Computed values

* tetragonal Mg₂GeO₄ (space group I-42m, tetragonal): rigid-ion Morse (force field) (remark: doubtful: it relaxed to a cell whose proportions differ from the given one's by over 8%) lowest optical phonon frequency at Γ (imaginary shown as negative) 227.2 cm^-1
* trigonal MnCoGe (space group P3m1, trigonal), at 300 K: r²SCAN median mean free path of heat-carrying phonons 11 nm, median vg (heat carriers) 2.7 km s⁻¹, median heat-carrier lifetime 4.1 ps
* hexagonal ordered Rb₃As₀.₅P₀.₅ (space group P-6m2, hexagonal): r2SCAN+rVV10 E_form -0.36 eV/atom
* trigonal Ni₆BSi₂ (space group P31m, trigonal), germanium dopant on a silicon site, 1 in 6: r²SCAN electronic density of states near the Fermi level (within about 0.4 eV) 0.466 states/eV per atom
* cubic BiRhS (space group P2₁3, cubic): r2SCAN + SOC (remark: The undoped crystal's own electrons and holes change the coefficient by 10 μV/K or more up to 10¹⁹ per cm³ at 600 K and up to 10²⁰ at 900 K, and the second set's often at heavier doping and lower temperature too. Those values hang on the gap, and on giving electrons and holes the same relaxation time. r2SCAN usually makes a gap too narrow. HSE06 gives these bands a gap of 0.74 eV) intrinsic conductivity per unit relaxation time (σ/τ) at T = 300 K 0.0011 ×10¹⁸ per Ω m s, intrinsic conductivity per unit relaxation time (σ/τ) at T = 600 K 0.24 ×10¹⁸ per Ω m s, intrinsic conductivity per unit relaxation time (σ/τ) at T = 900 K 1.8 ×10¹⁸ per Ω m s
* SrLaMg2O3F3 (space group Pmc21): r2SCAN+U, scaled to measurement r²SCAN+U emission energy Eem of Mn²⁺ 1.79 eV
* monoclinic K₂NaTlO₃ (space group P2₁/c, monoclinic): r²SCAN E_form -1.27 eV/atom
* (101)-oriented tetragonal YRh₂Si₂ surface (space group I4/mmm, tetragonal), top layer half a layer of Y, then Rh: r²SCAN out-of-plane displacement of outer yttrium atoms (positive away from the slab centre) -0.26 angstrom
* orthorhombic SrAg₅In₇ (space group Imm2, orthorhombic): r²SCAN ⟨V_Bader⟩(Sr) 20.4 Å^3, ⟨V_Bader⟩(Ag) 20.7 Å^3, ⟨V_Bader⟩(In) 23.6 Å^3
* InGa2Al2Sb5 (space group I-4m2): GGA-PBEsol polycrystalline shear modulus in the Voigt-Reuss-Hill approximation 27.63 GPa, modulus of elasticity (Hill average) 70.12 GPa, elastic constant C11 92.50 GPa, elastic constant C12 21.24 GPa, elastic constant C13 37.85 GPa
* LaAg3Se3 (space group R-3): r2SCAN+rVV10 shifted to the HSE06 gap long-wavelength refractive index 2.78, clamped-ion dielectric permittivity ε(∞) 7.71, n at 589 nm 3.18, long-wavelength refractive-index anisotropy 0.069, birefringence Δn at 589 nm 0.282, direct-transition absorption onset at α = 1 × 10⁴ cm⁻¹ 1.90 eV
* CaRh₀.₅V₁.₅O₄ (space group P2₁/c, monoclinic), random solid solution: HSE calculated bandgap energy 2.65 eV